With rev-vdW-DF2, we obtain for PtN2O2 (R-3m) (+4.5% biaxial strain in the (0001) plane) a min. optical phonon freq. at Γ (imag. as negative) of 58.78 1/cm. With HSE06+D3(BJ), we obtain for Se3 Zr1 (P21/m) a min. optical phonon freq. at Γ (imag. as negative) of 50.27 1/cm. With PBEsol, we obtain for Al3 Mg1 Ru2 (P4/mmm) a min. optical phonon freq. at Γ (imag. as negative) of 115.1 1/cm. With PBEsol, we obtain for NbTiSi2 (Pmn21) a min. optical phonon freq. at Γ (imag. as negative) of 161.8 1/cm, a λe-ph of 0.362 and an electron MFP at 300 K of 6.076 nm. With PBEsol, we obtain for Mn4 O9 P2 (Pnma) a min. optical phonon freq. at Γ (imag. as negative) of 47.17 1/cm. With HSE06, we obtain for Ba1 Ge1 Pd2 (R-3m) a min. optical phonon freq. at Γ (imag. as negative) of 50.06 1/cm. Calculations on Be1 H1 Sb1 Sr1 (P3m1) (-1.5% uniaxial strain along [0001]) with LDA yield a min. optical phonon freq. at Γ (imag. as negative) of 134.4 1/cm. With PET-MAD-S 1.6 (machine-learned potential), we obtain for SrSc2In3 (P4/mmm) a min. optical phonon freq. at Γ (imag. as negative) of 67.44 1/cm. With PBEsol, we obtain for Be4 O1 Se3 (P-43m) (-2% uniaxial strain along [110]) a min. optical phonon freq. at Γ (imag. as negative) of 141.3 1/cm, a relative permittivity εr (electronic contribution, averaged over directions) of 6.229 and a directionally averaged long-wavelength refractive index of 2.496. With r2SCAN, we obtain for ilmenite-type MgTiO3 a min. optical phonon freq. at Γ (imag. as negative) of 226.7 1/cm, a direction-averaged lattice contribution to the thermal conductivity at 300 K of 11.92 W m-1 K-1, a phonon thermal conductivity perpendicular to the c-axis at 300 K of 12.28 W m-1 K-1, a κL along the c axis at 300 K of 11.20 W m-1 K-1 and an average κL at 300 K (isotopically pure) of 12.05 W m-1 K-1. Experimentally, it has a thermal conductivity of 6.7 W/(m K) (ceramic, 298 K, 1.7% porosity). Calculations on MgHfNiZn (F-43m) with r2SCAN yield a min. optical phonon freq. at Γ (imag. as negative) of 117.4 1/cm, a λe-ph of 0.375 and an electron MFP at 300 K of 6.123 nm. Calculations on Ag1 Ba1 In1 Sn2 (Imm2) with PET-MAD-S 1.6 (machine-learned potential) yield a min. optical phonon freq. at Γ (imag. as negative) of 42.63 1/cm. With PET-OMAD-S (machine-learned potential), we obtain for TaAu (P4/nmm) a min. optical phonon freq. at Γ (imag. as negative) of 55.02 1/cm. Calculations on O (Cmcm) with vdW-DF3-opt1 yield a min. optical phonon freq. at Γ (imag. as negative) of 107.8 1/cm. With SevenNet-l3i5 (machine-learned potential), we obtain for γ′-Ni3Al a min. optical phonon freq. at Γ (imag. as negative) of 189.2 1/cm. Calculations on Cl3 Cs1 Ta1 (P63/mmc) with PET-OMat-S (machine-learned potential) yield a min. optical phonon freq. at Γ (imag. as negative) of -125.1 1/cm.